When monoclinic Ca2 Mn1 O6 Ti1 (P2₁/c) is calculated with r²SCAN+U, the energy above hull (E_hull) is 0.0 meV atom⁻¹ and the ρ is 4.32 g/cm³.
We ran r²SCAN on orthorhombic P2 Si2 Zr5 (Cmce) and found that its E_form is -1.22 eV per atom.
We ran r²SCAN on cubic Au7 Ca1 (Fm-3m) and found that its Drude plasma frequency is 6.88 eV, its root-mean-square Fermi velocity is 9.06 ×10⁵ m/s and its resistivity–mean free path product (ρλ) is 10.5 ×10⁻¹⁶ Ω m².
When PbMoP2O8 (C2/c) is calculated with r²SCAN+U, the lead electric field gradient (Vzz) is 9.07 ×10²¹ V/m², the quadrupole asymmetry parameter for lead is 0.83, the molybdenum electric field gradient (Vzz) is -6.03 ×10²¹ V/m², the quadrupole asymmetry parameter for molybdenum is 0.73, the abs(CQ) for Mo is 3.21 MHz and the highest ν_NQR(Mo) is 0.888 MHz.
We ran LDA on trigonal Ge2 La1 Zn2 (P-3m1) and found that its D(E) averaged from about 0.2 eV below to about 0.2 eV above EF is 0.495 states/eV per atom.
When a substitutional Ni impurity at the Bi site (Ni_Bi) in rhombohedral TlBiTe₂ (thallium bismuth ditelluride) (R-3m) (optimal growth conditions for forming the defect) is calculated with r²SCAN+rVV10 with HSE06 band edges (remark: further charges may be stable), the formation energy ΔEf with the Fermi level at the center of the bandgap is 0.88 eV.
We ran HSE on orthorhombic Ag2 S3 (Fdd2) and found that its theoretical minimum direct band gap is 1.99 eV.
When the (001) surface plane of tetragonal Al2 Hg1 S2 Se4 Si1 (P-4) is calculated with r²SCAN+rVV10, the surface ionization potential (semilocal DFT) is 6.38 eV and the surface electron affinity (semilocal DFT) is 4.68 eV.
We ran r²SCAN on hexagonal Al9 Ba1 Pd2 (P6/mmm) and found that its Ba 5d contribution to N(EF) in states per eV per Ba atom is 0.55, its Pd 4d contribution to N(EF) in states per eV per Pd atom is 0.17 and its Al 3p contribution to N(EF) in states per eV per Al atom is 0.19.
We ran r²SCAN on hexagonal Sb2 Ti1 Zr6 (P-62m) and found that its ρλ along the worst axis is 69.4 ×10⁻¹⁶ Ω m².
When antisite Ga on the Sb sublattice next to a vacancy on the Sb sublattice (Ga_Sb–V_Sb) in cubic gallium(III) antimonide is calculated with HSE (remark: Ga_Sb–v_Sb(-3) can rearrange into a lower defect; the host may rearrange around Ga_Sb–v_Sb(-3); Ga_Sb–v_Sb can rearrange into a lower defect; v_Sb(-1) can rearrange into a lower defect; v_Sb can rearrange into a lower defect), the binding energy Eb (positive = bound) for Ga_Sb²⁻ + V_Sb⁻ → (Ga_Sb-V_Sb)³⁻ is 0.11 eV.
We ran strained cells' stresses (r²SCAN+rVV10) on tetradymite (Bi2Te2S) (R-3m) and found that its longitudinal (P-wave) modulus fed into AMSET is 55 GPa.
We ran HSE on orthorhombic Pt2 V1 (Cmcm) and found that its theoretical bandgap energy is 0.00 eV.
We ran r²SCAN+rVV10 shifted to the HSE06 gap on orthorhombic Cl4 Cs1 Pd1 Rb1 (Pmmm) and found that its refractive index along the a axis at 589 nm is 1.60, its refractive index along the b axis at 589 nm is 1.79 and its index of refraction along c at a wavelength of 589 nm is 1.78.
We ran PET-OMat-S (machine-learned potential) on Y4PNS2 (P2/m) and found that its wavenumber of the lowest-lying optical phonon at the Brillouin zone centre (negative if imaginary) is 92.60 cm^-1.
We ran HSE on monoclinic Ba1 Hg2 Rb2 S4 (C2/m) and found that its theoretical bandgap energy is 2.09 eV.
We ran r²SCAN + spin-orbit coupling on holes in rhombohedral CdO (cadmium monoxide) (R3m) (remark: The undoped crystal's own electrons and holes change the coefficient by 10 μV/K or more up to 10¹⁹ per cm³ at 300 K, up to 10²⁰ at 600 K and up to 10²⁰ at 900 K, and the second set's often at heavier doping and lower temperature too. Those values, of which some even have their sign reversed, hang on the gap, and on giving electrons and holes the same relaxation time. r2SCAN usually makes a gap too narrow. HSE06 gives these bands a gap of 1.05 eV) and found that its peak thermoelectric power factor per relaxation time at 600 K is 31 ×10¹⁰ W/(m K² s) and its peak thermoelectric power factor per relaxation time at 900 K is 49 ×10¹⁰ W/(m K² s).
We ran r²SCAN on monoclinic B2 Ni1 Rh2 (C2/c) and found that its distance between nearest boron atoms is 1.84 Å, its nearest-neighbour Ni–B distance is 2.01 Å and its nearest-neighbour Rh–B distance is 2.14 Å.
We ran r²SCAN on orthorhombic Ag5 In1 Y12 (Immm) and found that its E_form is -0.23 eV per atom.
When neutral interstitial Mg (Mgᵢ) in tetragonal ordered MgIn₄.₅Ga₀.₅ (P4/mmm) (24 atoms per supercell) is calculated with mBEEF, the D(E) averaged from about 0.4 eV below to about 0.4 eV above EF is 0.370 states/eV per atom.
We ran r²SCAN + spin-orbit coupling on holes in HfTi2Pd4As4 (Pm) (remark: The undoped crystal's own electrons and holes change the coefficient by 10 μV/K or more up to 10²⁰ per cm³ at 300 K, up to 10²¹ at 600 K and up to 10²¹ at 900 K, and the second set's often at heavier doping and lower temperature too. Those values, of which some even have their sign reversed, hang on the overlap, and on giving electrons and holes the same relaxation time. r2SCAN can close a real gap. HSE06 gives these bands no gap) and found that its Seebeck coefficient (1e+18 cm⁻³ doping, 600 K) is 12 uV/K, its Seebeck coefficient (1e+19 cm⁻³ doping, 600 K) is 13 uV/K, its Seebeck coefficient (1e+20 cm⁻³ doping, 600 K) is 20 uV/K and its Seebeck coefficient (1e+21 cm⁻³ doping, 600 K) is 54 uV/K.
When monoclinic Co3 Ir1 Se8 (C2/m) is calculated with r²SCAN+rVV10, the interband contribution to ε2 at 3 eV is 10 and the interband contribution to ε2 at 5 eV is 5.9.
We ran GGA-PBEsol on Pd3Ge2 (P-3m1) and found that its bulk elastic modulus is 147 GPa.
When monoclinic F12 Pu2 Rb5 (C2/m) is calculated with r²SCAN+U, the theoretical energy gap Eg in the insulating spin channel is 6.14 eV.